Calculated properties

AgZn2GaS4 (space group I-42m), holes by HSE06 + SOC => thermopower S with 1e+18 carriers/cm³ at 900 K 780 μV K⁻¹, thermopower S with 1e+19 carriers/cm³ at 900 K 582 μV K⁻¹, thermopower S with 1e+20 carriers/cm³ at 900 K 385 μV K⁻¹, thermopower S with 1e+21 carriers/cm³ at 900 K 196 μV K⁻¹
tetragonal ordered CdSe₀.₅S₀.₅ (space group I-42d), p-type carriers by r²SCAN + SOC => thermopower S with 1e+18 carriers/cm³ at 900 K 714 μV K⁻¹, thermopower S with 1e+19 carriers/cm³ at 900 K 519 μV K⁻¹, thermopower S with 1e+20 carriers/cm³ at 900 K 325 μV K⁻¹, thermopower S with 1e+21 carriers/cm³ at 900 K 156 μV K⁻¹
cubic K₂LiAlF₆ (space group Fm-3m), n-type carriers by HSE06 + SOC => thermopower S with 1e+18 carriers/cm³ at 900 K -561 μV K⁻¹, thermopower S with 1e+19 carriers/cm³ at 900 K -364 μV K⁻¹, thermopower S with 1e+20 carriers/cm³ at 900 K -178 μV K⁻¹
tetragonal La₂Zr₂O₅S₂ (space group I4/mmm), p-type carriers by r²SCAN + SOC => thermopower S with 1e+18 carriers/cm³ at 900 K 713 μV K⁻¹, thermopower S with 1e+19 carriers/cm³ at 900 K 516 μV K⁻¹, thermopower S with 1e+20 carriers/cm³ at 900 K 323 μV K⁻¹, thermopower S with 1e+21 carriers/cm³ at 900 K 167 μV K⁻¹
Ca3B2S6 (space group C2/c), electrons by r²SCAN + SOC => thermopower S with 1e+18 carriers/cm³ at 900 K -756 μV K⁻¹, thermopower S with 1e+19 carriers/cm³ at 900 K -558 μV K⁻¹, thermopower S with 1e+20 carriers/cm³ at 900 K -360 μV K⁻¹, thermopower S with 1e+21 carriers/cm³ at 900 K -165 μV K⁻¹
monoclinic Te₃Se₄ (space group C2/m), p-type carriers by r²SCAN + SOC (remark: The undoped crystal's own electrons and holes change the coefficient by 10 μV/K or more up to 10²¹ per cm³ at 300 K, up to 10²¹ at 600 K and up to 10²¹ at 900 K, and the second set's often at heavier doping and lower temperature too. Those values, of which some even have their sign reversed, hang on the overlap, and on giving electrons and holes the same relaxation time. r2SCAN can close a real gap. HSE06 gives these bands no gap) => thermopower S with 1e+18 carriers/cm³ at 900 K 10 μV K⁻¹, thermopower S with 1e+19 carriers/cm³ at 900 K 9 μV K⁻¹, thermopower S with 1e+20 carriers/cm³ at 900 K 9 μV K⁻¹, thermopower S with 1e+21 carriers/cm³ at 900 K 5 μV K⁻¹
orthorhombic RbNaMgP₂O₇ (space group Cmc2₁), p-type carriers by r²SCAN + SOC => thermopower S with 1e+18 carriers/cm³ at 900 K 798 μV K⁻¹, thermopower S with 1e+19 carriers/cm³ at 900 K 600 μV K⁻¹, thermopower S with 1e+20 carriers/cm³ at 900 K 401 μV K⁻¹, thermopower S with 1e+21 carriers/cm³ at 900 K 199 μV K⁻¹
orthorhombic BaF₂, p-type carriers by r²SCAN + SOC (remark: The holes are so heavy that they may hop rather than move in bands, which the calculation assumes) => thermopower S with 1e+18 carriers/cm³ at 900 K 905 μV K⁻¹, thermopower S with 1e+19 carriers/cm³ at 900 K 706 μV K⁻¹, thermopower S with 1e+20 carriers/cm³ at 900 K 508 μV K⁻¹, thermopower S with 1e+21 carriers/cm³ at 900 K 311 μV K⁻¹
tetragonal MgBeS₂ (space group I-42d), n-type carriers by HSE06 + SOC => thermopower S with 1e+18 carriers/cm³ at 900 K -525 μV K⁻¹, thermopower S with 1e+19 carriers/cm³ at 900 K -329 μV K⁻¹, thermopower S with 1e+20 carriers/cm³ at 900 K -154 μV K⁻¹
monoclinic Y₂O₂(O₂) (space group C2/m), n-type carriers by HSE06 + SOC => thermopower S with 1e+18 carriers/cm³ at 900 K -776 μV K⁻¹, thermopower S with 1e+19 carriers/cm³ at 900 K -578 μV K⁻¹, thermopower S with 1e+20 carriers/cm³ at 900 K -380 μV K⁻¹, thermopower S with 1e+21 carriers/cm³ at 900 K -189 μV K⁻¹
monoclinic BaTi₂O₅ (space group C2/m), p-type carriers by HSE06 + SOC => thermopower S with 1e+18 carriers/cm³ at 900 K 746 μV K⁻¹, thermopower S with 1e+19 carriers/cm³ at 900 K 547 μV K⁻¹, thermopower S with 1e+20 carriers/cm³ at 900 K 349 μV K⁻¹, thermopower S with 1e+21 carriers/cm³ at 900 K 154 μV K⁻¹
tetragonal ordered MgSe₀.₅S₀.₅ (space group I-42d), n-type carriers by r²SCAN + SOC => thermopower S with 1e+18 carriers/cm³ at 900 K -476 μV K⁻¹, thermopower S with 1e+19 carriers/cm³ at 900 K -285 μV K⁻¹, thermopower S with 1e+20 carriers/cm³ at 900 K -147 μV K⁻¹